Computed values

Ba$_2$InAsTe$_5$ (space group Cmc2$_1$, No. 36) | r2SCAN+rVV10 | quadrupole coupling size (As) 66.8 MHz | highest NQR line (As) 34.7 MHz
LuB$_2$C$_2$ (space group P4/mbm, No. 127) | r2SCAN meta-GGA | quadrupole coupling size (B) 1.34 MHz | highest NQR line (B) 0.679 MHz | field gradient Vzz (C) 1.77 ×10²¹ V/m² | field gradient's asymmetry (C) 0.26
Ti$_2$Zn$_2$Ga (space group Cmmm, No. 65) | r2SCAN meta-GGA | quadrupole coupling size (Zn) 11.2 MHz | highest NQR line (Zn) 3.02 MHz | field gradient Vzz (Ga) -8.91 ×10²¹ V/m² | field gradient's asymmetry (Ga) 0.07 | quadrupole coupling size (Ga) 36.8 MHz | highest NQR line (Ga) 18.4 MHz
Ca$_2$PdGa$_3$ (space group P6$_3$/mmc, No. 194) | r2SCAN meta-GGA | quadrupole coupling size (Pd) 20.6 MHz | highest NQR line (Pd) 6.19 MHz | field gradient Vzz (Ga) -5.54 ×10²¹ V/m² | field gradient's asymmetry (Ga) 0.54 | quadrupole coupling size (Ga) 22.9 MHz | highest NQR line (Ga) 12.0 MHz
MgAs2O6 (space group P63/mcm) | r2SCAN meta-GGA | quadrupole coupling size (As) 13.8 MHz | highest NQR line (As) 6.91 MHz | field gradient Vzz (O) -12.6 ×10²¹ V/m² | field gradient's asymmetry (O) 0.58 | quadrupole coupling size (O) 7.81 MHz | highest NQR line (O) 2.21 MHz
MgHfTeO$_6$ (space group P$\bar{3}$1c, No. 163) | r2SCAN meta-GGA | quadrupole coupling size (Hf) 2008 MHz | highest NQR line (Hf) 430 MHz | field gradient Vzz (Te) 2.23 ×10²¹ V/m² | field gradient's asymmetry (Te) 0.00 | field gradient Vzz (O) 10.6 ×10²¹ V/m² | field gradient's asymmetry (O) 0.42
Sr2CrPt4Ga3 (space group P-4m2) | r2SCAN meta-GGA | quadrupole coupling size (Cr) 0.775 MHz | highest NQR line (Cr) 0.387 MHz
Ba2AgTaO6 (space group Fm-3m) | r2SCAN meta-GGA | quadrupole coupling size (O) 5.14 MHz | highest NQR line (O) 1.54 MHz
NaLaScSbO6 (space group Pc) | r2SCAN meta-GGA | quadrupole coupling size (La) 56.0 MHz | highest NQR line (La) 11.8 MHz | field gradient Vzz (Sc) 0.36 ×10²¹ V/m² | field gradient's asymmetry (Sc) 0.17 | quadrupole coupling size (Sc) 1.89 MHz | highest NQR line (Sc) 0.403 MHz
CsHfCl14 (space group P1) | r2SCAN+rVV10 | quadrupole coupling size (Hf) 374 MHz | highest NQR line (Hf) 73.5 MHz
C6H6KLiO7 (space group P-1) | r2SCAN+rVV10 | quadrupole coupling size (Li) 0.104 MHz | highest NQR line (Li) 0.052 MHz
TiNiGe$_2$ (space group P4/nmm, No. 129) | r2SCAN meta-GGA | quadrupole coupling size (Ni) 1.10 MHz | highest NQR line (Ni) 0.549 MHz
Cs3Rb3AlF8 (space group R-3m) | r2SCAN meta-GGA | quadrupole coupling size (Rb) 22.3 MHz | highest NQR line (Rb) 11.1 MHz | field gradient Vzz (Al) 0.08 ×10²¹ V/m² | field gradient's asymmetry (Al) 0.00 | quadrupole coupling size (Al) 0.282 MHz | highest NQR line (Al) 0.085 MHz
LaCoGe (space group P4/nmm) | r2SCAN meta-GGA | quadrupole coupling size (Co) 24.9 MHz | highest NQR line (Co) 5.17 MHz | field gradient Vzz (Ge) 1.23 ×10²¹ V/m² | field gradient's asymmetry (Ge) 0.73 | quadrupole coupling size (Ge) 5.82 MHz | highest NQR line (Ge) 0.927 MHz
SrCu$_6$Sb$_2$ (space group P4/mmm, No. 123) | r2SCAN meta-GGA | quadrupole coupling size (Sb) 209 MHz | highest NQR line (Sb) 62.7 MHz
Sr2Ca2In2N (space group I41/amd) | r2SCAN meta-GGA | quadrupole coupling size (Ca) 8.39 MHz | highest NQR line (Ca) 1.80 MHz | field gradient Vzz (In) -7.15 ×10²¹ V/m² | field gradient's asymmetry (In) 0.23 | quadrupole coupling size (In) 133 MHz | highest NQR line (In) 22.1 MHz
Nd$_3$CoAlS$_7$ (space group P6$_3$, No. 173) | r2SCAN meta-GGA | quadrupole coupling size (Al) 0.738 MHz | highest NQR line (Al) 0.221 MHz
Rb2TiI4Cl2 (space group C2/m) | r2SCAN+rVV10 | quadrupole coupling size (Ti) 30.4 MHz | highest NQR line (Ti) 6.51 MHz | field gradient Vzz (I) 31.7 ×10²¹ V/m² | field gradient's asymmetry (I) 0.30 | quadrupole coupling size (I) 527 MHz | highest NQR line (I) 155 MHz
PaPuMoO$_6$ (space group P$\bar{3}$1c, No. 163) | r2SCAN+U | quadrupole coupling size (O) 2.22 MHz | highest NQR line (O) 0.623 MHz
NaBiCd$_2$O$_4$ (space group I$\bar{4}$m2, No. 119) | r2SCAN meta-GGA | quadrupole coupling size (Bi) 161 MHz | highest NQR line (Bi) 26.8 MHz
Rb2InHCl6 (space group Cm) | r2SCAN+rVV10 | quadrupole coupling size (In) 147 MHz | highest NQR line (In) 24.3 MHz | field gradient Vzz (H) 2.33 ×10²¹ V/m² | field gradient's asymmetry (H) 0.00 | quadrupole coupling size (H) 0.161 MHz | highest NQR line (H) 0.121 MHz
Pd$_7$ZnSb$_2$Te$_2$ (space group I4/mmm, No. 139) | r2SCAN meta-GGA | quadrupole coupling size (Sb) 253 MHz | highest NQR line (Sb) 75.8 MHz | field gradient Vzz (Te) -14.6 ×10²¹ V/m² | field gradient's asymmetry (Te) 0.00
Ag$_2$BiScSe$_4$ (space group P2/m, No. 10) | r2SCAN meta-GGA | quadrupole coupling size (Sc) 2.77 MHz | highest NQR line (Sc) 0.588 MHz
RbLiNpBr5 (space group C2/c) | r2SCAN+U | quadrupole coupling size (Li) 0.025 MHz | highest NQR line (Li) 0.013 MHz